Sr3GaP3 in Cmce, holes / HSE06 + spin-orbit coupling / largest ratio of power factor to scattering time at 300 K with a thermopower of at least 100 μV/K in magnitude 7.5 ×10¹⁰ W/(m K² s)
monoclinic Dy(OH)₂Cl in P2₁/m, holes in the valence band / r2SCAN + spin-orbit coupling / highest power factor normalised by the relaxation time at 300 K 8.0 ×10¹⁰ W/(m K² s) / highest power factor normalised by the relaxation time at 600 K 25 ×10¹⁰ W/(m K² s) / highest power factor normalised by the relaxation time at 900 K 38 ×10¹⁰ W/(m K² s)
tetragonal In₂Te₂Se in I4₁md, holes in the valence band / r2SCAN + spin-orbit coupling / largest ratio of power factor to scattering time at 300 K with a thermopower of at least 100 μV/K in magnitude 8.2 ×10¹⁰ W/(m K² s)
orthorhombic Ca₂Ga₂O₅ in Ima2, electrons as charge carriers / r2SCAN + spin-orbit coupling / highest power factor normalised by the relaxation time at 300 K 2.4 ×10¹⁰ W/(m K² s) / highest power factor normalised by the relaxation time at 600 K 6.6 ×10¹⁰ W/(m K² s) / highest power factor normalised by the relaxation time at 900 K 12 ×10¹⁰ W/(m K² s)